formula, symmetry, system, method, calculated energy band gap [eV], experiment
W5O11(PO4)2, P21, -, HSE06 hybrid DFT, 0.0, -
InGaAs2O8, C2, -, DFT-LDA, 2.8, -
rock-salt rubidium bromide, "Fm-3m, #225", on the r2SCAN+rVV10 structure, HSE06 with spin-orbit coupling, 5.4, "band gap 7.2 eV (rock salt, mostly low-temperature values)"
CsPuSeF2, Cmcm, -, r2SCAN+rVV10, 0.0, -